Simulation summary

Compound & Theory & Coherence fraction κC/κL at 300 K (HSE06, BTE) [%] & κph anisotropy ratio (max/min, 300 K, HSE06-BTE) & κL along the lowest-κ direction at 300 K (HSE06, BTE) [W/(m K)] & HSE06-BTE average phonon linewidth normalized by frequency at 300 K [%] & HSE06 lattice thermal conductivity κ_lat at 300 K, averaged over x, y and z [W/(m K)] \\
\hline
α-Hf2O9P2 & Boltzmann equation in the hybrid HSE06 & 4.21 & 2.95 & 3.46 & 1.66 & 6.71 \\